Crystal & Symmetry & Case & Method & Result & observed \\
\hline
Sc4Rh3Au & P4/mmm & - & r²SCAN & E$_{hull}$ 15 meV per atom; cohesive energy of the solid 5.49 eV per atom; DOS at the Fermi level 0.38 per eV per atom; bare Sommerfeld coefficient 7.12 mJ/(mol K²); density ρ 8.24 g/cc; heat of formation with spin-orbit effects included -1.011 eV per atom & - \\
Pd3TiSe4 & P-43m & - & r2SCAN+rVV10 & E$_{hull}$ 161 meV per atom; cohesive energy of the solid 4.17 eV per atom; DOS at the Fermi level 0.61 per eV per atom; bare Sommerfeld coefficient 11.52 mJ/(mol K²); density ρ 5.97 g/cc & - \\
ScNi$_5$Ga$_7$ & Imm2, orthorhombic & - & r²SCAN & E$_{hull}$ 54 meV per atom; cohesive energy of the solid 4.07 eV per atom; DOS at the Fermi level 0.39 per eV per atom; bare Sommerfeld coefficient 12.0 mJ/(mol K²); density ρ 7.86 g/cc & - \\
Nb$_2$NiAs & P2$_1$/m, monoclinic & - & r²SCAN & E$_{hull}$ 5 meV per atom; cohesive energy of the solid 5.64 eV per atom; DOS at the Fermi level 0.58 per eV per atom; bare Sommerfeld coefficient 5.44 mJ/(mol K²); density ρ 8.63 g/cc & - \\
CaIrZnSn & C2/m, monoclinic & - & r²SCAN & E$_{hull}$ 46 meV per atom; cohesive energy of the solid 3.99 eV per atom; DOS at the Fermi level 0.48 per eV per atom; bare Sommerfeld coefficient 4.52 mJ/(mol K²); density ρ 8.18 g/cc; heat of formation with spin-orbit effects included -0.495 eV per atom & - \\
MgRhIn & P42/mmc & - & r²SCAN & E$_{hull}$ 0.0 meV per atom; cohesive energy of the solid 3.70 eV per atom; DOS at the Fermi level 0.31 per eV per atom; bare Sommerfeld coefficient 2.22 mJ/(mol K²); density ρ 6.63 g/cc & - \\
Ba$_2$MgAu$_7$ & P$\bar{4}$m2, tetragonal & - & r²SCAN & E$_{hull}$ 82 meV per atom; cohesive energy of the solid 3.55 eV per atom; DOS at the Fermi level 0.43 per eV per atom; bare Sommerfeld coefficient 10.0 mJ/(mol K²); density ρ 11.46 g/cc; heat of formation with spin-orbit effects included -0.566 eV per atom & - \\
TaNb$_2$Fe & I4/mmm, tetragonal & - & r²SCAN & E$_{hull}$ 77 meV per atom; cohesive energy of the solid 6.34 eV per atom; DOS at the Fermi level 0.71 per eV per atom; bare Sommerfeld coefficient 6.72 mJ/(mol K²); density ρ 10.73 g/cc; heat of formation with spin-orbit effects included 0.027 eV per atom & - \\
VCoIr & P6$_3$/mmc, hexagonal & - & PBEsol+DMFT at 600 K with a fixed double counting & smaller of the magnetic-ion shares of the valence and conduction band edge states in DMFT, taken as 0 when no gap exists or a wide band sets it 0.00 %; electronic heat capacity coefficient by DMFT 6.18 mJ/(mol K²) & - \\
V$_2$Ta$_4$C$_3$N$_3$ & P3m1, trigonal & - & PBEsol+DMFT & linear specific heat coefficient γ 21.78 mJ/(mol K²) & - \\
YPdZnIn & F$\bar{4}$3m, cubic & - & r²SCAN & E$_{hull}$ 78 meV per atom; cohesive energy of the solid 3.67 eV per atom; DOS at the Fermi level 0.37 per eV per atom; bare Sommerfeld coefficient 3.48 mJ/(mol K²); density ρ 8.05 g/cc & - \\
MgCu$_4$Au$_5$ & P4/mmm, tetragonal & - & r²SCAN & E$_{hull}$ 28 meV per atom; cohesive energy of the solid 3.60 eV per atom; DOS at the Fermi level 0.27 per eV per atom; bare Sommerfeld coefficient 6.3 mJ/(mol K²); density ρ 13.92 g/cc; heat of formation with spin-orbit effects included -0.174 eV per atom & - \\
TiCo$_2$Ni & P4/mmm, tetragonal & - & PBEsol+DMFT & linear specific heat coefficient γ 24.560 mJ/(mol K²) & - \\
yttrium oxytungstate (Y2WO6) & P2$_1$2$_1$2$_1$, orthorhombic & - & r²SCAN & heat capacity at constant volume (50 K) 27.0 J/(mol K); heat capacity at constant volume (100 K) 72.0 J/(mol K); heat capacity at constant volume (200 K) 136.8 J/(mol K); heat capacity at constant volume (298 K) 171.0 J/(mol K); heat capacity at constant volume (600 K) 207.9 J/(mol K); heat capacity at constant volume (1000 K) 217.8 J/(mol K) & - \\
MgNiSn & F$\bar{4}$3m, cubic & - & r²SCAN & E$_{hull}$ 26 meV per atom; cohesive energy of the solid 3.46 eV per atom; DOS at the Fermi level 0.50 per eV per atom; bare Sommerfeld coefficient 3.54 mJ/(mol K²); density ρ 6.01 g/cc; heat of formation with spin-orbit effects included -0.247 eV per atom & - \\
Pd$_5$Pt$_6$Sb & Immm, orthorhombic & - & r²SCAN & E$_{hull}$ 41 meV per atom; cohesive energy of the solid 4.88 eV per atom; DOS at the Fermi level 1.21 per eV per atom; bare Sommerfeld coefficient 34.1 mJ/(mol K²); density ρ 16.32 g/cc; heat of formation with spin-orbit effects included -0.112 eV per atom & - \\
PtP$_2$O$_6$ & Pmna, orthorhombic & - & r²SCAN & phonon entropy S$_{ph}$(50 K) 14.4 J/(mol K); phonon entropy S$_{ph}$(100 K) 39.6 J/(mol K); phonon entropy S$_{ph}$(200 K) 93.6 J/(mol K); phonon entropy S$_{ph}$(298 K) 142.2 J/(mol K); phonon entropy S$_{ph}$(600 K) 258.3 J/(mol K); phonon entropy S$_{ph}$(1000 K) 360.9 J/(mol K) & - \\
CrPaAsO6 & P-31c & - & r2SCAN+U & E$_{hull}$ 339 meV per atom; DOS at the Fermi level 0.08 per eV per atom; bare Sommerfeld coefficient 1.71 mJ/(mol K²); density ρ 7.24 g/cc; heat of formation with spin-orbit effects included -2.344 eV per atom & - \\
CuHgTeI & Pna2$_1$, orthorhombic & element: Cu & r2SCAN, harmonic & ratio of upper to lower edge energy of the lowest-energy phonon gap with the r2SCAN meta-GGA (taken as 1 if gapless) 1.05; r2SCAN zero-point vibrational energy 16.7 meV per atom; r2SCAN vibrational entropy at 298 K 206.4 J/(mol K); Cu phonon band center from r2SCAN 108 1/cm; average force constant of the Cu atoms from the r2SCAN meta-GGA 51 N/m; RMS displacement of Cu along one axis at 0 K (r2SCAN) 0.0572 Å & - \\
Rh$_2$TiAl & I4/mmm, tetragonal & - & r²SCAN & E$_{hull}$ 0.0 meV per atom; cohesive energy of the solid 5.87 eV per atom; DOS at the Fermi level 0.31 per eV per atom; bare Sommerfeld coefficient 2.96 mJ/(mol K²); density ρ 8.31 g/cc & - \\
NiRhAs & Pnma, orthorhombic & - & r²SCAN & E$_{hull}$ 32 meV per atom; cohesive energy of the solid 4.72 eV per atom; DOS at the Fermi level 0.26 per eV per atom; bare Sommerfeld coefficient 1.86 mJ/(mol K²); density ρ 10.03 g/cc & NiRhAs (zaccariniite, Cu2Sb type, P4/nmm): density 10.19 g/cm³ (calculated from X-ray cell) \\
Ga3BN2P2 & P-4m2 & - & r²SCAN & mean linear expansion coefficient α at 300 K 4.286 ×10⁻⁶ K⁻¹; mode-averaged Grüneisen parameter at T = 300 K 0.848; C$_p$ at 300 K 147.92 J/(mol K); S_298.15 137.04 J/(mol K) & - \\
(11$\bar{2}$0)-oriented HfNiP surface & P6$_3$/mmc, hexagonal & 5.5 Å film & PBEsol+DMFT & linear specific heat coefficient γ 7.053 mJ/(mol K²) & - \\
Ta$_2$PtSe$_4$S$_2$ & C2/m, monoclinic & - & r2SCAN+rVV10 & E$_{hull}$ 14 meV per atom; cohesive energy of the solid 5.27 eV per atom; DOS at the Fermi level 0.15 per eV per atom; bare Sommerfeld coefficient 3.15 mJ/(mol K²); density ρ 8.03 g/cc; heat of formation with spin-orbit effects included -0.845 eV per atom & - \\
BaZrN2 & P4/nmm & - & r²SCAN & heat capacity at constant volume (50 K) 21.6 J/(mol K); heat capacity at constant volume (100 K) 44.0 J/(mol K); heat capacity at constant volume (200 K) 69.6 J/(mol K); heat capacity at constant volume (298 K) 82.0 J/(mol K); heat capacity at constant volume (600 K) 94.4 J/(mol K); heat capacity at constant volume (1000 K) 97.6 J/(mol K) & - \\
perovskite yttrium scandate (YScO3) & - & - & r2SCAN, harmonic, at constant volume & harmonic heat capacity at 298 K by r2SCAN 98.0 J/(mol K) & - \\
MoFeP & P$\bar{6}$2m, hexagonal & - & r²SCAN & E$_{hull}$ 39 meV per atom; DOS at the Fermi level 0.73 per eV per atom; bare Sommerfeld coefficient 5.19 mJ/(mol K²); density ρ 8.29 g/cc & - \\
SrPt2SnSb & P21/m & - & r²SCAN & E$_{hull}$ 46 meV per atom; cohesive energy of the solid 4.64 eV per atom; DOS at the Fermi level 0.41 per eV per atom; bare Sommerfeld coefficient 4.85 mJ/(mol K²); density ρ 10.18 g/cc; heat of formation with spin-orbit effects included -0.820 eV per atom & - \\
GdY$_7$O$_{12}$ & I2$_1$2$_1$2$_1$, orthorhombic & - & r²SCAN & phonon entropy S$_{ph}$(50 K) 20 J/(mol K); phonon entropy S$_{ph}$(100 K) 88 J/(mol K); phonon entropy S$_{ph}$(200 K) 256 J/(mol K); phonon entropy S$_{ph}$(298 K) 404 J/(mol K); phonon entropy S$_{ph}$(600 K) 714 J/(mol K); phonon entropy S$_{ph}$(1000 K) 960 J/(mol K) & - \\
Ni$_6$CuAgAl$_4$ & I4/mmm, tetragonal & - & PBEsol+DMFT & linear specific heat coefficient γ 14.88 mJ/(mol K²) & - \\
CsErP2O7 & P21/c & - & r²SCAN & heat capacity at constant volume (50 K) 52 J/(mol K); heat capacity at constant volume (100 K) 96 J/(mol K); heat capacity at constant volume (200 K) 152 J/(mol K); heat capacity at constant volume (298 K) 186 J/(mol K); heat capacity at constant volume (600 K) 239 J/(mol K); heat capacity at constant volume (1000 K) 260 J/(mol K) & - \\
PdV$_2$Te$_6$ & C2/m, monoclinic & ultrathin sheet, 1 layer & PBEsol+DMFT & linear specific heat coefficient γ 76.788 mJ/(mol K²) & - \\